First-principles data

Calculations on CeSnO4 (P4/mmm, No. 123) with HISS yield a lowest zone-center optical phonon frequency (negative if imaginary) of -270.5 cm-1.
Calculations on holes in Cd4Al6O12Te (I-43m, No. 217) with r2SCAN with spin–orbit coupling (remark: The holes are so heavy that they may hop rather than move in bands, which the calculation assumes) yield a 600 K Seebeck coefficient when doped to 1e+18 carriers per cubic centimeter of 806 uV/K, a 600 K Seebeck coefficient when doped to 1e+19 carriers per cubic centimeter of 607 uV/K, a 600 K Seebeck coefficient when doped to 1e+20 carriers per cubic centimeter of 408 uV/K and a 600 K Seebeck coefficient when doped to 1e+21 carriers per cubic centimeter of 204 uV/K.